Computed values

formula	space group	functional	remark	magnetic moment [μB/formula unit]
GeCrTe$_{3}$	R-3	PBE+rVV10L+U	-	3.01
Np2Rh2In	P4/mbm	r2SCAN meta-GGA	-	0.00
Na$_{3}$NbO$_{4}$	P2$_{1}$	r2SCAN meta-GGA	-	0.00
TlGeCl$_{3}$	P6$_{3}$	r2SCAN meta-GGA	-	0.00
FeNiB	Cm	GGA-PBEsol	another spin order may be lower	2.12
SnV$_{2}$Te$_{3}$Se$_{3}$	P3m1	r²SCAN+D3(BJ)	another spin order may be lower	2.45
Gd$_{2}$SCl$_{4}$	C2/c	GGA-PBEsol	other calculations of this phase find no net moment	14.0
CrNbO4	I-4m2	HSEsol	-	3.00
BaHI	P4/nmm	GGA-PBEsol	-	0.00
NaNiF3	Cmcm	GGA-PBEsol	other calculations of this phase find no net moment	2.0
IrRhNiAg	Cmm2	GGA-PBEsol	another spin order may be lower	1.17
Gd(OH)$_{3}$	Cmc2$_{1}$	r²SCAN+rVV10	-	0.00
HfFe$_{3}$Ag$_{2}$As$_{4}$	P4/nmm	r²SCAN+rVV10	the magnetic order is undecided	0.00
Ga5IrSi3O15	P21/m	HSE06 hybrid DFT	-	0.00
CsSb$_{2}$	C2/m	r²SCAN+rVV10	-	0.00
BiCoSe$_{2}$S	Pnma	r²SCAN+rVV10	-	0.00
Ga$_{3}$AlN$_{4}$	Pmn2$_{1}$	r2SCAN meta-GGA	-	0.00
ZrFe$_{6}$Ge$_{6}$	P6/mmm	DFT-LDA	other calculations of this phase find no net moment	10.19
TlScO2	Pmn21	r2SCAN meta-GGA	-	0.00
GeV$_{2}$S$_{7}$	P-1	r²SCAN+rVV10	the magnetic order is undecided	2.0
Ca$_{3}$V$_{2}$H$_{4}$Si$_{2}$O$_{8}$	I4$_{1}$/acd	r2SCAN meta-GGA	the magnetic order is undecided	0.00
Mn7Co	Pmmm	vdW-DF-C09	another spin order may be lower	0.60
Ni$_{8}$Sb$_{11}$Te$_{5}$	R3	r2SCAN meta-GGA	-	0.00
Fe$_{2}$Co$_{5}$Ni	P4/mmm	PW91	another spin order may be lower	13.36
TiTe$_{2}$	R-3m	r²SCAN+rVV10	-	0.00
BaMgSbH	P3m1	r²SCAN+rVV10	-	0.00
Na3Co3TeO8	C2/m	r2SCAN meta-GGA	another spin order may be lower	2.00
BaCuB$_{2}$O$_{5}$	C2	GGA-PBE	in its own antiferromagnetic order	0.00
TiIr$_{7}$	Fm-3m	r2SCAN meta-GGA	-	0.00
Sr2CdS3	P-3m1	r2SCAN meta-GGA	-	0.00
Hf3AgTe	P4/nmm	r²SCAN+rVV10	-	0.00
Mg$_{2}$UN$_{2}$	P-3m1	r2SCAN meta-GGA	the magnetic order is undecided	0.00